r²SCAN shifted to the HSE06 gap + SOC predicts that hexagonal Pb5(PO4)3Br [P63/m, No. 176] has an onset of direct absorption at 1 per μm of 4.39 eV, a theoretical onset above band gap of 0.38 eV, an onset of direct absorption at 10 per μm of 4.73 eV, a direct absorption at 589 nm of 0.00 per μm and an efficiency of an ideal solar cell 0.5 μm thick by direct absorption of 0.0 %.
r²SCAN+rVV10 gives Os (0001) in contact with BeO (11−20) (remark: this method failed a lab check: a work of adhesion's change between two substrates) a work of separation of 1.09 J/m², a work of adhesion (at most twice the metal's surface energy) of 1.09 J/m² and a contact angle of 134 degrees.